formula	space group	system	method	average nearest-neighbor distance d(Hg–Se) [Å]	average nearest-neighbor distance d(Zn–Se) [Å]
HgZnSe (Hg content 25.7%)	F-43m, no. 216	chemically disordered alloy	r2SCAN+rVV10	2.64	2.45